DFT results

With DFT (PBE), we obtain for Rb2CdHfSe4 (P-6m2) a conventional cell volume of 288.0 Å³, a number of formula units Z of 1 and a volume per atom of 36.00 Å³.

With DFT (PBEsol), we obtain for Ba₂SeH₂ (I4/mmm, #139) a conventional cell volume (Z = 2) of 231.5 Å³.

With r²SCAN+rVV10, we obtain for La₂NiS (C2/m, #12) a conventional cell volume of 203.3 Å³, a number of atoms in the cell of 8 and a volume per atom of 25.41 Å³.

Calculations on Zn₂OS (P2₁, #4) with r²SCAN+rVV10 yield a conventional cell volume of 1252 Å³ and a number of atoms in the cell of 80.

With DFT (r2SCAN), we obtain for In5P2Sb3 (Immm) a conventional cell volume of 504.4 Å³ and a number of formula units Z of 2.

Calculations on Ta3CN2 (Pmm2) with DFT (PBEsol) yield a conventional cell volume of 137.8 Å³, a number of formula units Z of 2 and a volume per atom of 11.48 Å³.

Calculations on Mg₃Ti₂O₇ (C2/m, #12) with HSEsol yield a conventional cell volume of 245.8 Å³ and a number of formula units Z of 2.

Calculations on Y₃Sc₂In₂N₇ (R3̄m, #166) with DFT (PBEsol) yield a conventional cell volume (hexagonal axes, 42 atoms) of 541.1 Å³ and a volume per atom of 12.88 Å³.